Task: estimate the PBEsol result for cubic Li2O (Fm-3m).
Answer: lowest optical phonon frequency at Γ (imaginary shown as negative) 450.5 cm⁻¹

Q: What does MACE-MPA-0 (machine-learned potential) give for tetragonal Ta2Mo2CN (I-4m2)?
A: The lowest optical phonon frequency at Γ (imaginary shown as negative) is 82.07 cm⁻¹.

Q: What does PBEsol give for HgZnTe2 (P3m1)?
A: The lowest optical phonon frequency at Γ (imaginary shown as negative) is 20.79 cm⁻¹.

Q: What does PBE give for rhombohedral TaZrC2 (R-3m)?
A: The lowest optical phonon frequency at Γ (imaginary shown as negative) is 145.3 cm⁻¹.

Q: What does PBEsol give for ScYN2 (P4/nmm)?
A: The lowest optical phonon frequency at Γ (imaginary shown as negative) is 136.6 cm⁻¹.

Q: What does PET-OMAD-S (machine-learned potential) give for WC-type MoC (shear strain of +2.25% between the [1-100] and [11-20] directions)?
A: The lowest optical phonon frequency at Γ (imaginary shown as negative) is 577.6 cm⁻¹.

Task: estimate the r²SCAN result for fluorite-type AuGa2 (uniaxial strain ε = +2.4% along [001]).
Answer: lowest optical phonon frequency at Γ (imaginary shown as negative) 129.5 cm⁻¹

Task: estimate the PET-OMat-S (machine-learned potential) result for AlB2-type MgB2 (P6/mmm) (P = 20 GPa).
Answer: lowest optical phonon frequency at Γ (imaginary shown as negative) 389.7 cm⁻¹

Q: What does PBEsol give for tetragonal YPS4 (I-4)?
A: The lowest optical phonon frequency at Γ (imaginary shown as negative) is 83.72 cm⁻¹.

Q: What does PBEsol give for tetragonal TiNbRu2 (P4/mmm)?
A: The lowest optical phonon frequency at Γ (imaginary shown as negative) is 142.2 cm⁻¹.

Task: estimate the PBEsol result for cubic Li3Sb (Fm-3m) (shear strain of +5.4% between the [001] and [110] directions).
Answer: lowest optical phonon frequency at Γ (imaginary shown as negative) 153.2 cm⁻¹

Q: What does optB88-vdW give for hexagonal NbC (P-6m2) (lattice parameters set to NbN values)?
A: The lowest optical phonon frequency at Γ (imaginary shown as negative) is 515.3 cm⁻¹.

Q: What does r²SCAN give for tetragonal HfZrGeSi (P4/mmm)?
A: The lowest optical phonon frequency at Γ (imaginary shown as negative) is 92.08 cm⁻¹, the e-ph resistivity at 300 K (I ∥ ab) is 33.03 micro-ohm cm, the c-axis electron-phonon resistivity at 300 K is 33.38 micro-ohm cm, the electron-phonon coupling parameter is 0.204 and the electron mean free path at 300 K is 13.29 nm.

Task: estimate the PBEsol result for tetragonal Li2CAs2 (I4/mmm).
Answer: lowest optical phonon frequency at Γ (imaginary shown as negative) 34.80 cm⁻¹

Q: What does PBEsol give for TaWMo2 (Fm-3m)?
A: The lowest optical phonon frequency at Γ (imaginary shown as negative) is 166.4 cm⁻¹ and the electron mean free path at 300 K is 17.75 nm.

Task: estimate the PBEsol result for trigonal RuMo (P-3m1).
Answer: lowest optical phonon frequency at Γ (imaginary shown as negative) 68.88 cm⁻¹

Q: What does optB88-vdW give for tetragonal Pb2CGe (P-4m2)?
A: The lowest optical phonon frequency at Γ (imaginary shown as negative) is 48.60 cm⁻¹.

In the lab, BaF2 (Fm-3m) at ambient pressure shows a thermal conductivity of 0.109 W/(cm K) (single crystal, 305 K).
Task: estimate the PBEsol result for cubic BaF2 (Fm-3m) (at 7.5 GPa).
Answer: lowest optical phonon frequency at Γ (imaginary shown as negative) 234.6 cm⁻¹, average lattice thermal conductivity at 300 K 20.88 W/(m K) and average κL at 300 K (isotopically pure) 21.04 W/(m K)

Task: estimate the PBE result for MgGeN2 (R-3m).
Answer: lowest optical phonon frequency at Γ (imaginary shown as negative) 202.8 cm⁻¹, mean electronic dielectric constant ε∞ 6.380, static refractive index n(0) averaged over directions 2.526 and birefringence (ne − no) -0.220

Q: What does PBEsol give for trigonal GaAl2P2As (P3m1) (ε_biax = +3% in the (0001) plane)?
A: The lowest optical phonon frequency at Γ (imaginary shown as negative) is 70.04 cm⁻¹, the average lattice thermal conductivity at 300 K is 30.91 W/(m K), the lattice thermal conductivity perpendicular to the c axis at 300 K is 34.72 W/(m K), the lattice thermal conductivity κL along c at 300 K is 23.29 W/(m K) and the average κL at 300 K (isotopically pure) is 31.28 W/(m K).

Q: What does PBEsol give for Pb2SSe (P3m1)?
A: The lowest optical phonon frequency at Γ (imaginary shown as negative) is 32.79 cm⁻¹.

Task: estimate the PBE result for hexagonal PdTe.
Answer: lowest optical phonon frequency at Γ (imaginary shown as negative) 71.92 cm⁻¹

Task: estimate the PET-OMAD-S (machine-learned potential) result for trigonal NbVSi (P3m1).
Answer: lowest optical phonon frequency at Γ (imaginary shown as negative) 192.3 cm⁻¹

Q: What does r²SCAN give for α-Ti (P63/mmc) (at 3 GPa)?
A: The lowest optical phonon frequency at Γ (imaginary shown as negative) is 148.9 cm⁻¹.

Q: What does EAM (force field) give for hcp Mg (P63/mmc) (+1.5% biaxial strain in the (0001) plane)?
A: The lowest optical phonon frequency at Γ (imaginary shown as negative) is 115.7 cm⁻¹.

Task: estimate the PBEsol result for alpha-Pt2Si (shear strain of +3.38% between the [100] and [001] directions).
Answer: lowest optical phonon frequency at Γ (imaginary shown as negative) 137.2 cm⁻¹, electron-phonon coupling parameter 0.266 and electron mean free path at 300 K 35.67 nm

Task: estimate the PET-MAD-S 1.6 (machine-learned potential) result for δ′-NbN (+2% (0001) biaxial strain, out-of-plane dimension fixed).
Answer: lowest optical phonon frequency at Γ (imaginary shown as negative) 158.5 cm⁻¹

Task: estimate the PBE result for CdZnSSe (R3m).
Answer: lowest optical phonon frequency at Γ (imaginary shown as negative) 48.63 cm⁻¹

Q: What does PBE give for CsCl-type RuSi (Pm-3m) (uniaxial strain ε = -1.5% along [110])?
A: The lowest optical phonon frequency at Γ (imaginary shown as negative) is 193.7 cm⁻¹.

Task: estimate the PET-MAD-S 1.6+D3(BJ) (machine-learned potential) result for trigonal BAlP2 (P3m1).
Answer: lowest optical phonon frequency at Γ (imaginary shown as negative) 137.8 cm⁻¹, average lattice thermal conductivity at 300 K 68.97 W/(m K), lattice thermal conductivity perpendicular to the c axis at 300 K 70.21 W/(m K), lattice thermal conductivity κL along c at 300 K 66.49 W/(m K) and average κL at 300 K (isotopically pure) 70.02 W/(m K)

Task: estimate the MACE-MPA-0 (machine-learned potential) result for tetragonal TaTiW2 (P4/mmm).
Answer: lowest optical phonon frequency at Γ (imaginary shown as negative) 105.9 cm⁻¹

Q: What does PET-OMat-S (machine-learned potential) give for CsCl-type LiAg (Pm-3m) (ε_biax = +1% in the (110) plane)?
A: The lowest optical phonon frequency at Γ (imaginary shown as negative) is 291.0 cm⁻¹.